{"compound": "scandium indium sulfide (ScInS2)", "space_group": "R-3m, no. 166", "method": "G0W0 from r2SCAN, with spin-orbit coupling where it matters, averaged at 300 K, over all directions", "average electron effective mass (G0W0) [mₑ]": 0.70}
{"compound": "ordered ZnSe0.2S0.8", "space_group": "I-4m2, no. 119", "method": "G0W0 from r2SCAN, with spin-orbit coupling where it matters, averaged at 300 K, over all directions", "average electron effective mass (G0W0) [mₑ]": 0.19}